Calculated properties

PBEsol predicts that Cu2Cd2SSe3 (No. 65) has a cell volume of 302.6 Å³ and a number of atoms in the cell of 16.
r2SCAN predicts that Ba4Zn3Si (Pmm2) has a volume of the conventional unit cell of 270.4 Å³ and a number of atoms in the cell of 8.
rVV10 gives C6H2Ga2Cl2O4 (No. 2) a unit cell volume (16 atoms) of 208.6 Å³ and a volume per atom of 13.03 Å³.
SevenNet-l3i5 (machine-learned potential) gives OsS2 (osmium disulfide) (No. 58) a unit cell volume of 94.11 Å³, a number of formula units Z of 2 and a volume per atom of 15.69 Å³.
HSEsol gives Pt3Cu2Ga (No. 10) a conventional cell volume of 80.71 Å³, a number of formula units Z of 1 and a volume per atom of 13.45 Å³.
PBEsol predicts that YPtSn (No. 186) has a unit-cell volume of 129.2 Å³, a number of atoms in the cell of 6 and a volume per atom of 21.54 Å³.
PET-OMAD-S (machine-learned potential) predicts that TaAu3 (No. 225) has a unit cell volume (Z = 4) of 269.7 Å³.
r2SCAN+rVV10 predicts that In(TeO3)Br (No. 14) has a cell volume (24 atoms) of 413.8 Å³.